Calculated properties

* hexagonal BN (0001) with a rock-salt TbAs (100) overlayer: r2SCAN+rVV10 shortest film–substrate distance 3.71 Å, interfacial dipole energy 0.41 eV
* ZrW2O8 (P-3m1): r2SCAN+rVV10 (remark: doubtful: it includes the strain energy of another functional's geometry) formation enthalpy -2.65 eV per atom
* tetragonal ThNI (No. 129), N-site O (ON), at the defect's most favorable μ limit: r2SCAN+rVV10 with HSE06 band edges energy of formation for net charge +1 with the electron chemical potential at the VBM -3.29 eV, energy of formation for net charge 0 with the electron chemical potential at the VBM 0.38 eV
* hexagonal AlCu3La2 (No. 194): HSE06 electronic DOS in a window of about ±0.4 eV centered on the Fermi energy 0.388 states/eV per atom
* HfPd2In (P4/mmm): optB88-vdW (remark: without LO-TO splitting) highest phonon wavenumber at q = 0 (without LO–TO splitting) 154 1/cm
* hexagonal AuSrSb (No. 187): r2SCAN+rVV10 mean Bader basin volume V_Bader of Sr 20.1 Å^3, mean Bader basin volume V_Bader of Au 31.1 Å^3, mean Bader basin volume V_Bader of Sb 33.2 Å^3
* Cu2FeSnSe4 (I-42m), (101) surface, ending in half a plane of Sn over Se, from the bulk band edges: r²SCAN surface electron affinity 5.00 eV
* rhombohedral BiAgBa3O6 (No. 167), (01-12) surface plane, outermost layer a half-occupied layer of Bi, subsurface O: r²SCAN surface relaxation Δz of the outer Bi atoms (relative to the slab center, outward positive) 0.08 Å
* tetragonal Rh4Ni2Sc2C (No. 139): r²SCAN C11 351 GPa, C12 114 GPa, C13 158 GPa, C33 282 GPa, C44 97.0 GPa, C66 67.2 GPa
* monoclinic ordered Y2Te0.5Se2.5 (No. 12): r2SCAN+rVV10 C46 -6.8 GPa
* V3CrFe2 (Cmmm): r²SCAN EFG tensor eigenvalue Vzz for Cr 0.92 ×10²¹ V/m², EFG asymmetry (Cr) 0.27, unsigned quadrupole coupling constant (QCC) of Cr 3.32 MHz, max. NQR freq. (Cr) 1.68 MHz
* TlCuScF6 (C2): r²SCAN formation enthalpy -2.90 eV per atom
* amorphous Si2Ta2O9 on InGaP2: r²SCAN (remark: a learned potential made the glass; this method failed its lab check) insulator mass density ρ 4.570 g/cm³, high-frequency dielectric constant of the insulator 2.940
* monoclinic Ba2Ta6O21Se2 (No. 12): r²SCAN NN Se–O separation 1.71 Å, NN Ta–O separation 1.85 Å, NN Ba–O separation 2.74 Å
* orthorhombic Al2GaHf (No. 69): HSE06 computed E_gap 0.00 eV
* tetragonal ScFeTeO6 (No. 102), calculated at 600 K: r2SCAN+U phonon thermal conductivity in the a direction inside one 100 nm grain 5.1 W/(m·K), b-axis lattice thermal conductivity of a single 100 nm grain 5.1 W/(m·K), grain-interior phonon thermal conductivity parallel to c at 100 nm grain size 4.9 W/(m·K)
* tetragonal Rh8Nb (No. 139): r²SCAN average volume per atom 14.1 A^3/atom
* ZrFe4Sb (F-43m): r²SCAN bulk modulus B0 152 GPa
* tetragonal In4Cu (No. 139): r²SCAN average volume per atom 23.8 A^3/atom
* monoclinic PdY2Si2 (No. 12): r²SCAN average volume per atom 20.0 A^3/atom
* tin-germanium-tellurium-sulfur glass (10 at.% Sn, 50 at.% Ge, 23 at.% Te and 17 at.% S): r2SCAN+rVV10 (remark: a learned potential made the glass) mass density 5.17 g/cm³
* tetragonal GeS2 (No. 122), bands: hse06, direction: fastest, kelvin: 300, field: 100, length: 50: ensemble Monte Carlo (on r2SCAN's valleys corrected by HSE06) electron mobility parallel to the electric field (Monte Carlo) 33 cm2/V·s
* tetragonal SnMgEr (No. 139): r²SCAN ρa(300 K) 20 μΩ-cm, c-axis resistivity at 300 K 46 μΩ-cm
* Ca3Fe2PbO9 (P-3m1): r²SCAN lowest zone-center optical phonon frequency (negative if imaginary) -185.6 1/cm
* tetragonal Al2NbTi (No. 123): r²SCAN C11 180 GPa, C12 134 GPa, C13 105 GPa, C33 199 GPa, C44 129 GPa, C66 109 GPa
* SnC5ONH4SCl (P-1): r2SCAN+rVV10 unsigned quadrupole coupling constant (QCC) of S 31.5 MHz, max. NQR freq. (S) 15.8 MHz, EFG tensor eigenvalue Vzz for Cl 8.75 ×10²¹ V/m², EFG asymmetry (Cl) 0.70, unsigned quadrupole coupling constant (QCC) of Cl 17.3 MHz, max. NQR freq. (Cl) 9.32 MHz
* Sr3GeS4 (Pmn21), electrons: r2SCAN+SOC Seebeck coefficient at 900 K and a carrier concentration of 1e+18 cm⁻³ -631 uV/K, Seebeck coefficient at 900 K and a carrier concentration of 1e+19 cm⁻³ -433 uV/K, Seebeck coefficient at 900 K and a carrier concentration of 1e+20 cm⁻³ -242 uV/K, Seebeck coefficient at 900 K and a carrier concentration of 1e+21 cm⁻³ -109 uV/K
* cubic Sc2O3, pair made of H at an interstitial site and Sc-site Zr (H_i–Zr_Sc): PBE0 pair binding energy (positive = bound) for (Zr_Sc–H_i)²⁺ from Zr_Sc⁺ + H_i⁺ -0.21 eV, pair binding energy (positive = bound) for (Zr_Sc–H_i)⁰ from Zr_Sc⁺ + H_i⁻ 0.47 eV, pair binding energy (positive = bound) for (Zr_Sc–H_i)²⁻ from Zr_Sc⁻ + H_i⁻ -0.06 eV
* Cd5Hg2Se2Te5 (R3m): Stillinger-Weber (force field) average volume per atom 32.1 A^3/atom
* monoclinic TaAm2CrO6 (No. 12): r2SCAN+U μ_Cr -2.28 μB, μ_Am 6.12 μB, μ_Ta 0.10 μB
* trigonal ordered Ba0.5Sr0.5ZnSi (No. 164): PET-OMat-S (machine-learned potential) single-crystal elastic constant C44 30.52 GPa, ν_VRH 0.200, longitudinal acoustic velocity (polycrystalline average) 4.524 km s⁻¹, shear sound speed (polycrystalline) 2.771 km s⁻¹, θD from the mean sound velocity 308.2 K
* monoclinic BaSb2As (No. 12): r2SCAN+rVV10 (remark: metallic, and in good metals electrons carry most of the heat) K/G 1.71, longitudinal elastic wave velocity (vl) 3.28 km s⁻¹, shear-wave speed cs 1.88 km s⁻¹, mean sound velocity vm 2.09 km s⁻¹, θ_Debye 194 K, κph,min 0.38 W/(m·K)